Computed values

With DFT (r2SCAN), we obtain for PbPdTeO6 in P-31c a ⟨q_Bader⟩(Pb) of 1.59 e, a ⟨q_Bader⟩(Pd) of 1.52 e, a ⟨q_Bader⟩(Te) of 3.35 e and a ⟨q_Bader⟩(O) of -1.08 e.
With DFT (r2SCAN), we obtain for Y8NiZn2 in C2/m a ⟨q_Bader⟩(Y) of 1.01 e, a ⟨q_Bader⟩(Ni) of -3.03 e and a ⟨q_Bader⟩(Zn) of -2.53 e.
Calculations on Sr2IrPtZn6 in Fm-3m with DFT (r2SCAN) yield a ⟨q_Bader⟩(Sr) of 1.45 e, a ⟨q_Bader⟩(Ir) of -1.48 e, a ⟨q_Bader⟩(Pt) of -1.51 e and a ⟨q_Bader⟩(Zn) of 0.02 e.
With r²SCAN+rVV10, we obtain for RbNaInI6 in P1 a ⟨q_Bader⟩(Rb) of 0.85 e, a ⟨q_Bader⟩(Na) of 0.88 e, a ⟨q_Bader⟩(In) of 1.15 e and a ⟨q_Bader⟩(I) of -0.48 e.